Crystal  Space group  Functional  Result  measured
RbReCl6  C2/c  r2SCAN+rVV10  magnetisation 0.11 T; spin polarisation at Fermi level 100 %  -
triclinic C10H22MnN4O16P4  P-1  r2SCAN+U+rVV10  magnetisation 0.11 T  -
orthorhombic Ce4S3Cl  Cmmm  r²SCAN  magnetisation 0.28 T; spin polarisation at Fermi level 27 %  -
tetragonal FeIr5Al4  P4/mmm  r²SCAN  magnetisation 0.37 T; spin polarisation at Fermi level -27 %  -
monoclinic BaNiPuO6  P2_1/c  r2SCAN+U  magnetisation 0.084 T  -
triclinic Sb2CNS3F11  P-1  r2SCAN+rVV10  magnetisation 0.040 T  -
tetragonal dirubidium tetrachlorochromate  I4/mmm  r2SCAN+U+rVV10  magnetisation 0.24 T; spin polarisation at Fermi level 100 %  Rb2CrCl4 (phase not stated): saturation magnetisation = 0.227 T
trigonal RbEu2Cl6  P-31m  r2SCAN+rVV10  magnetisation 0.50 T; spin polarisation at Fermi level 100 %  -